DFT results

SrBiCuO2S [P4/nmm] | optB86b-vdW | cell volume V: 213.5 Å³ | number of formula units Z: 2
ScZr2N (scandium zirconium nitride) [P-3m1, No. 164] | r2SCAN meta-GGA | unit-cell volume (8 atoms): 144.2 Å³
In3B2As5 [R3m, No. 160] | DFT (PBEsol) | volume of the unit cell (hexagonal axes): 662.1 Å³ | number of formula units Z: 3
BaSc2TiO6 (barium scandium titanium oxide) [R32, No. 155] | DFT (PBE) | cell volume (hexagonal axes): 408.8 Å³ | number of atoms in the cell: 30 | volume per atom: 13.63 Å³
Fe5O2F8 [P21/c] | r2SCAN+U | conventional cell volume (Z = 2): 351.9 Å³
HfTaSe4 [P-1] | r2SCAN+rVV10 | unit cell volume: 141.4 Å³ | number of atoms in the cell: 6
LiCuF2 (lithium copper fluoride) [P4/mmm, No. 123] | PBEsol+D3(BJ) (remark: doubtful: it relaxed to a cell whose proportions differ from the given one's by over 8%) | unit cell volume (4 atoms): 40.06 Å³
hexagonal barium bromide | PET-OMAD-S (machine-learned potential) | conventional cell volume (Z = 3): 294.6 Å³